DFT results

hexagonal PtTi4N3 [P63/mmc] by r2SCAN => volume of the unit cell 177.0 Å³, number of atoms in the cell 16, volume per atom 11.06 Å³
GaGe11F24 [P1] by r2SCAN+D4 => unit cell volume (72 atoms) 1147 Å³
rhombohedral GeVO3 [R3c] by r2SCAN+U => unit-cell volume (hexagonal axes, 30 atoms) 302.7 Å³
K2Ta2MoTeO12 [C2] by HSE06 => volume of the unit cell (Z = 2) 549.0 Å³, volume per atom 15.25 Å³
tetragonal YRu4Sn6 [I-42m] by r2SCAN => cell volume 463.4 Å³, number of formula units Z 2, volume per atom 21.06 Å³
monoclinic CsYCoF6 [P21/m] by PBE+U => unit cell volume 303.3 Å³, number of formula units Z 2
cubic ScNiRuAl [F-43m] by r2SCAN => unit-cell volume (16 atoms) 225.9 Å³
ilmenite zinc tin trioxide by rigid-ion Morse (force field) => unit-cell volume (hexagonal axes) 336.6 Å³, number of atoms in the cell 30
SbSAt [P21/m] by r2SCAN => unit cell volume (6 atoms) 223.0 Å³
tetragonal NiPd4Pt3 [I4/mmm] by r2SCAN => cell volume (16 atoms) 234.4 Å³
epsilon-Au3In by PBEsol => unit-cell volume (8 atoms) 143.3 Å³
rhombohedral Pb2(BF4)F3 [R-3m] by r2SCAN+rVV10 => volume of the unit cell (hexagonal axes) 1085 Å³, number of atoms in the cell 60
monoclinic GeC3Si6 [Cm] by PBEsol => unit cell volume (Z = 2) 282.3 Å³
monoclinic Ag2Ga3Cl13 [Cm] by r2SCAN+D4 => volume of the conventional unit cell 1012 Å³, number of atoms in the cell 36, volume per atom 28.12 Å³
monoclinic Sc2TaMoC4 [P2/m] by r2SCAN => volume of the conventional unit cell (Z = 1) 91.12 Å³
tetragonal ordered Sn0.1Si0.4Ge0.5 [I-4m2] by r2SCAN => conventional cell volume (20 atoms) 454.4 Å³
tetragonal Ba2CoAuN [P4/mmm] by SOGGA => unit cell volume (Z = 1) 110.7 Å³
triclinic NS2O [P-1] by r2SCAN+D3(BJ) => volume of the unit cell 294.5 Å³, number of atoms in the cell 16
orthorhombic Li2MgIn3 [Pmma] by r2SCAN => unit-cell volume (12 atoms) 251.6 Å³
tetragonal CrGeMoO6 [P-421m] by r2SCAN+U => unit cell volume 183.4 Å³, number of atoms in the cell 18
orthorhombic WTa3O8 [Cmmm] by PET-OMat-S (machine-learned potential) => unit cell volume 293.8 Å³, number of atoms in the cell 24
monoclinic NbSe2Br2 [C2/m] by rev-vdW-DF2 => cell volume V 513.2 Å³, number of formula units Z 4, volume per atom 25.66 Å³
dhcp aluminium by r2SCAN => cell volume 63.64 Å³, number of atoms in the cell 4, volume per atom 15.91 Å³
orthorhombic GaAlSbBi [Pmm2] by PBE => volume of the conventional unit cell 127.0 Å³, number of formula units Z 1